Computed values

Q: What does BEEF-vdW, on RPBE's structures give for the (001) surface of NaCu5Cd2Ga4 (P4/mbm) (slab: large) (remark: relaxed again to a volume 9% larger than its try's)?
A: The BEEF-vdW hydrogen adsorption energy E<sub>ads</sub> is 0.13 eV.